| compound | symmetry | functional | result |
|---|---|---|---|
| V2ZrPd4Ge2Si2 | Immm | PET-OMat-S (machine-learned potential) | unit cell volume 342.7 Å³; number of formula units Z 2; volume per atom 15.58 Å³ |
| Al4P3As | P-4m2 | PET-OMat-S+D3(BJ) (machine-learned potential) | unit cell volume (8 atoms) 166.8 Å³ |
| Cs2Nb3TcO12 | R3m | r2SCAN | unit cell volume (hexagonal axes) 866.2 Å³; number of atoms in the cell 54; volume per atom 16.04 Å³ |
| MgHf8N8Cl8 | R-3 | r2SCAN | unit cell volume (hexagonal axes, 75 atoms) 1449 Å³ |
| PbF2 | P41212 | PBE | unit cell volume 243.6 Å³; number of formula units Z 4 |
| PbTi2ZrO6 | I-42m | MACE-MPA-0 (machine-learned potential) | unit cell volume 238.4 Å³; number of formula units Z 2; volume per atom 11.92 Å³ |
| CsPd4Sb12 | Im-3 | r2SCAN | unit cell volume 888.8 Å³; number of atoms in the cell 34 |
| WPd3 | I4/mmm | r2SCAN | unit cell volume 118.2 Å³; number of formula units Z 2 |
| La2SiO5 | P21/c | r2SCAN | unit cell volume (32 atoms) 469.4 Å³; volume per atom 14.67 Å³ |
| hexagonal Al4SiC4 | - | r2SCAN | unit cell volume 201.8 Å³; number of atoms in the cell 18; volume per atom 11.21 Å³ |
| Mo2Rh4Pt3 | C2/m | r2SCAN | unit cell volume 262.6 Å³; number of atoms in the cell 18 |
| KRhF6 | R-3 | BEEF-vdW | unit cell volume (hexagonal axes) 381.9 Å³; number of formula units Z 3 |
| Ti4CuAgAl6 | C2/m | PBEsol | unit cell volume 368.0 Å³; number of formula units Z 2; volume per atom 15.33 Å³ |
| Zr3TaSi2 | P-3m1 | PBEsol | unit cell volume 107.1 Å³; number of formula units Z 1 |
| beta-GeTe | - | HSEsol | unit cell volume 205.6 Å³; number of formula units Z 4 |
| La2Pd4AuAs3 | P-4m2 | r2SCAN | unit cell volume 199.8 Å³; number of atoms in the cell 10; volume per atom 19.98 Å³ |